DFT results

In3LaAs2 (P-3m1) by r2SCAN+D3(BJ) => density of states within about 0.2 eV of the Fermi energy 0.488 states/eV per atom
IrAl2 (Fm-3m) by r2SCAN => density of states within about 0.2 eV of the Fermi energy 0.398 states/eV per atom, avg. Fermi velocity v_F 8.933 10⁵ m/s, Voigt–Reuss–Hill shear modulus 45.73 GPa, polycrystalline Young's modulus (Hill) 124.8 GPa, elastic modulus C11 207.8 GPa, elastic modulus C12 126.3 GPa
WIr5 (Cmmm) by LDA => density of states within about 0.2 eV of the Fermi energy 0.659 states/eV per atom
Be3Sb2 (P-3m1) by LDA => density of states within about 0.2 eV of the Fermi energy 0.200 states/eV per atom
Ba3Pb2Ge2 (Immm) by AM05 => density of states within about 0.2 eV of the Fermi energy 0.630 states/eV per atom
TaZr3CN3 (P4mm) by vdW-DF3-opt2 => density of states within about 0.2 eV of the Fermi energy 0.327 states/eV per atom
NbNi2 (Fd-3m), -0.8% (001) biaxial strain by WC => density of states within about 0.2 eV of the Fermi energy 1.680 states/eV per atom
Co3AgAl4 (P3m1) by r2SCAN+rVV10 => density of states within about 0.2 eV of the Fermi energy 0.473 states/eV per atom, spin polarization around the Fermi energy -35.73 %, Voigt–Reuss–Hill shear modulus 44.18 GPa, polycrystalline Young's modulus (Hill) 118.9 GPa, elastic modulus C11 188.7 GPa, elastic modulus C12 123.7 GPa
Fe6AlSi (P4/mmm) by PBEsol+SOC => density of states within about 0.2 eV of the Fermi energy 0.545 states/eV per atom, largest local magnetic moment (spin contribution) 2.318 μ_B, largest orbital moment magnitude on any atom 0.062 μ_B
LiNi5 (Cmmm) by MS0 => density of states within about 0.2 eV of the Fermi energy 0.735 states/eV per atom, spin polarization around the Fermi energy -56.40 %, largest local magnetic moment (spin contribution) 0.725 μ_B
SrPtGe3 (I4mm) by PBEsol => density of states within about 0.2 eV of the Fermi energy 0.323 states/eV per atom
Mo2PtCu (Pmm2) by LDA => density of states within about 0.2 eV of the Fermi energy 0.582 states/eV per atom, avg. Fermi velocity v_F 3.825 10⁵ m/s
IrPtGe (P-62m) by r2SCAN+SOC => density of states within about 0.2 eV of the Fermi energy 0.722 states/eV per atom
WC-type NbN (P-6m2), at 7.5 GPa by TM => density of states within about 0.2 eV of the Fermi energy 0.103 states/eV per atom
V2IrNi2Si4 (P3m1) by PBEsol => density of states within about 0.2 eV of the Fermi energy 0.541 states/eV per atom, spin polarization around the Fermi energy 36.08 %, largest local magnetic moment (spin contribution) 0.622 μ_B, magnetocrystalline anisotropy per atom (positive favours an easy axis over an easy plane) -0.027 meV atom⁻¹, K_MCA (> 0 for an easy axis) -0.303 MJ/m³, orbital magnetic moment μ_L of the most magnetic species -0.011 μ_B
CrIrCo2 (Cmcm), (001) surface, 6.0 Å slab by PBEsol (remark: doubtful) => density of states within about 0.2 eV of the Fermi energy 0.959 states/eV per atom, spin polarization around the Fermi energy -26.52 %, largest local magnetic moment (spin contribution) 1.809 μ_B
Co2ZnSn4 (R-3m), (10-11) surface, 10.8 Å film by BLYP => density of states within about 0.2 eV of the Fermi energy 0.727 states/eV per atom
Ti2Se (P63/mmc) by optB88-vdW => density of states within about 0.2 eV of the Fermi energy 0.704 states/eV per atom
InAl3N2P2 (P3m1) by PBEsol => density of states within about 0.2 eV of the Fermi energy 0.100 states/eV per atom, Voigt–Reuss–Hill shear modulus 45.99 GPa, polycrystalline Young's modulus (Hill) 120.6 GPa, elastic modulus C11 157.8 GPa, elastic modulus C12 70.21 GPa, elastic modulus C13 69.71 GPa
VAu (P4/nmm) by HISS => density of states within about 0.2 eV of the Fermi energy 0.454 states/eV per atom, spin polarization around the Fermi energy 1.61 %, largest local magnetic moment (spin contribution) 1.625 μ_B
Cr2CP2 (R-3m) by rVV10 => density of states within about 0.2 eV of the Fermi energy 0.882 states/eV per atom, Voigt–Reuss–Hill shear modulus 73.43 GPa, polycrystalline Young's modulus (Hill) 193.2 GPa, ν (Hill average) 0.315, isotropic aggregate V_P 7.223 km s⁻¹, isotropic aggregate V_S 3.751 km s⁻¹
Fe3Co2 (P4/mmm) by r2SCAN => density of states within about 0.2 eV of the Fermi energy 0.338 states/eV per atom, spin polarization around the Fermi energy -21.67 %, largest local magnetic moment (spin contribution) 3.078 μ_B
NiZn4Cu2 (I4/mmm), on the lattice of NiAu4Cu2 by r2SCAN => density of states within about 0.2 eV of the Fermi energy 0.351 states/eV per atom, largest local magnetic moment (spin contribution) 0.000 μ_B
ZrAuZnSn (Pmmm) by HSE06 => density of states within about 0.2 eV of the Fermi energy 0.264 states/eV per atom, avg. Fermi velocity v_F 7.914 10⁵ m/s